Calculated properties

Crystal; Symmetry; System; Theory; Remark; Result
S₃SeZn₄; P-43m; (100) face, a half-occupied layer of Zn termination above 2 S and, on the other side, a half-occupied layer of Zn termination above SeS; r2SCAN; -; "mean E_surf 0.72 J/m^2; average of the principal surface stresses (mean of both faces, tension positive) -0.3 N/m"
LaSn₂; Cmmm; -; r2SCAN; -; "unscreened plasma energy ħω_pl 4.2 eV; root mean square electron velocity on the Fermi surface 0.64 ×10⁶ m/s; sum of the spin-up and spin-down DOS at the Fermi energy 0.48 per eV per atom; electron–phonon coupling constant λ 0.53; λtr 0.56; λtr-weighted median phonon energy 8.5 meV"
FeZn12; Im-3; -; PBEsol; -; calculated bandgap energy 0.00 eV
V2WCo9; R3m; -; r2SCAN; -; calculated Eg^SOC 0.00 eV
Cu₆MgS₆; R-3m; -; r2SCAN; -; "Vzz(Mg) 0.22 ×10²¹ V/m²; EFG asymmetry (Mg) 0.09; Mg quadrupolar coupling magnitude 1.08 MHz; highest nuclear quadrupole resonance frequency of magnesium 0.322 MHz"
Ag3TaSe3S; R3m; -; r2SCAN+rVV10; -; "rms vibrational amplitude of silver along a single axis at T = 0 K 0.054 Å; rms vibrational amplitude of tantalum along a single axis at T = 0 K 0.034 Å; rms vibrational amplitude of selenium along a single axis at T = 0 K 0.047 Å; rms vibrational amplitude of sulfur along a single axis at T = 0 K 0.054 Å"
Au₂BaS₂; I4₁/amd; -; r2SCAN with spin–orbit coupling; -; "Seebeck coefficient Sa of the undoped material at 900 K -92 μV/K; intrinsic Seebeck coefficient along the c axis at 900 K -1011 μV/K"
GaScZr; P6₃/mmc; -; r2SCAN; metallic, and in good metals electrons carry most of the heat; "K/G 1.89; longitudinal elastic wave velocity (vl) 5.24 km/s; transverse acoustic velocity 2.92 km/s; Debye sound velocity vD 3.25 km/s; TD 356 K; theoretical minimum κL 0.83 W/mK"